{"formula": "Os2SrGe2", "sg": "I4/mmm", "xc": "r²SCAN", "mass density [g/cm3]": 10.65, "energy above the convex hull of competing phases [meV per atom]": 82, "cohesive energy of the solid [eV/atom]": 5.42, "density of states at the Fermi level [per eV per atom]": 0.52}
{"formula": "SnGa5Pt3", "sg": "P3m1", "xc": "r²SCAN", "E_f [eV/atom]": -0.6}